Simulation summary

hexagonal La2O3 (P-3m1), Si on La's site next to a vacancy of O | r2SCAN | transition level above valence band (+3/+2) 3.03 eV | transition level above valence band (+2/+1) 3.26 eV | transition level above valence band (+1/-1) 3.93 eV
trigonal SnHgS (#156) | HSE06 + SOC | undoped Seebeck coefficient (a, 300 K) -1028 μV/K | undoped Seebeck coefficient (a, 600 K) -566 μV/K | undoped Seebeck coefficient (a, 900 K) -412 μV/K | undoped Seebeck coefficient (c, 300 K) 492 μV/K | undoped Seebeck coefficient (c, 600 K) 260 μV/K | undoped Seebeck coefficient (c, 900 K) 179 μV/K
perovskite BaZrS3 (Pnma), interstitial S | r2SCAN+rVV10 with HSE06 band edges (remark: further charges may be stable) | transition level above valence band (+4/+2) 0.46 eV | transition level below conduction band (+4/+2) 1.35 eV | transition level above valence band (+2/0) 0.74 eV | transition level below conduction band (+2/0) 1.07 eV
monoclinic ZnRhMg₂ (#6) | r2SCAN | plasma frequency 4.26 eV | rms Fermi velocity 6.02 ×10⁵ m/s | resistivity times mean free path 17.9 ×10⁻¹⁶ Ω m² | lowest plasma frequency 3.25 eV | highest plasma frequency 5.04 eV | resistivity times mean free path along best axis 13.4 ×10⁻¹⁶ Ω m²